Calculated properties

tetragonal Li₂O₄SrTi (space group I-42m, tetragonal) by an optimally tuned hybrid (PBE-based) -> tuned SR EXX fraction 26.3 %, WF spread Ω for the orbital used to tune the hybrid 1.23 Å²
monoclinic manganese metagermanate by r²SCAN+U -> total magnetic moment per atom 0.0 μ_B/atom
tetragonal tricadmium silicate (Cd₃SiO₅) (space group P4/nmm, tetragonal) by r²SCAN -> shear modulus μ 45 GPa, modulus of elasticity 121 GPa
hexagonal Mg₅Pb (space group P-62m, hexagonal), (10-10) surface, 14.5 Å thick film by PBEsol -> γ_surf 0.8 J/m2
Pt3Se4Te2 (space group P-3m1) by PBEsol -> calculated band gap 0.0 eV
trirutile-type F₆Fe₂Li by r²SCAN+rVV10 -> heat of formation -2.7 eV per atom
LaNbSe4 (space group C2/c) by r²SCAN -> atomic volume 27 A^3/atom
LiYbCl3 (space group Cmcm) by HSE06 -> calculated minimum direct band gap 3.54 eV